crystal, space group, system, functional, remark, result
Pu₃BiK₃Se₈, R3̄m, -, r²SCAN+rVV10, -, mean net atomic charge of K from Bader analysis 0.81 e; mean net atomic charge of Bi from Bader analysis 1.14 e; mean net atomic charge of Pu from Bader analysis 1.78 e; mean net atomic charge of Se from Bader analysis -1.11 e
UAgBa₃S₆, R3̄c, "(112̄0)-oriented surface, terminated by 2 Ba, with 2 S beneath", r²SCAN+rVV10, -, E_surf 0.66 J m-2
NpCs₂O₂F₄, C2/m, -, r²SCAN shifted to the HSE06 gap, -, refractive index extrapolated to infinite wavelength 1.59; ε∞ 2.54; n(589 nm) 1.61; optical anisotropy Δn in the long-wavelength limit 0.144; 589 nm birefringence 0.149; Abbe number Vd 65
CeAsO4, I41/amd, -, r²SCAN+U, -, electron effective mass for density of states calculations 6.0 m0; effective density of states at the conduction band edge at 300 K 3.7e+20 cm⁻³; CB1–CB2 separation within the CBM spin channel 0.04 eV; valence-band density-of-states effective mass 39 m0; effective density of states for holes at T = 300 K 6e+21 cm⁻³; ΔE to next VB (same spin) 2.96 eV
Rb₃CoC₆N₆, P2₁/c, -, hybrid DFT (HSE06), -, calculated band gap 6.87 eV
Ga2Al3SeI9, R-3, -, hybrid DFT (HSE06), -, calculated Eg^dir 4.05 eV
amorphous Ti73Ta14Zn13 oxide, -, -, r²SCAN+rVV10, a learned potential made the glass, harmonic specific heat at 100 K 0.205 J g⁻¹ K⁻¹; harmonic specific heat at 150 K 0.324 J g⁻¹ K⁻¹; harmonic specific heat at 200 K 0.418 J g⁻¹ K⁻¹; harmonic specific heat at 250 K 0.489 J g⁻¹ K⁻¹; harmonic specific heat at 300 K 0.541 J g⁻¹ K⁻¹; harmonic specific heat at 400 K 0.609 J g⁻¹ K⁻¹
Pd(001) on Li2SiO3(100) (lithium metasilicate structure), -, -, r²SCAN+rVV10 with HSE06 band edges, -, electron Schottky barrier 3.64 eV